First-principles data

compound  symmetry  functional  result
monoclinic Pb3Ge2HgTe6  C2/m  MACE-MPA-0 (machine-learned potential)  unit cell volume (Z = 2) 757.0 Å³
SrPd2Sb  R-3m  DFT-PBEsol  unit cell volume (hexagonal axes, 12 atoms) 278.1 Å³; volume per atom 23.18 Å³
tetragonal Cs2SnBrI5  I4mm  PBE+D3  volume of the conventional unit cell (18 atoms) 817.8 Å³; volume per atom 45.43 Å³
Ti2NiRuBe4  P4/mmm  DFT-PBE  volume of the conventional unit cell 87.92 Å³; number of formula units Z 1; volume per atom 10.99 Å³
cubic Nb3Mo  Fm-3m  DFT-PBEsol  unit-cell volume 268.8 Å³; number of formula units Z 4
Ta2Ga2N  P63/mmc  DFT-r2SCAN  unit-cell volume (10 atoms) 146.8 Å³
tetragonal SrCdBi2  I4/mmm  DFT-r2SCAN  unit cell volume (16 atoms) 508.6 Å³
orthorhombic Cs3VS4  Pnma  DFT-r2SCAN  conventional cell volume (Z = 4) 1115 Å³
Sr2IrSi  R3m  r²SCAN+rVV10  unit cell volume (hexagonal axes, 12 atoms) 372.1 Å³
hexagonal Ti3SnN2  P6_3/mmc  DFT-r2SCAN  unit cell volume 151.4 Å³; number of formula units Z 2
wurtzite ZnS  P63mc  SCAN  conventional cell volume 77.64 Å³; number of formula units Z 2
orthorhombic GaTeI  Pnnm  optB86b-vdW  unit cell volume 414.0 Å³; number of formula units Z 4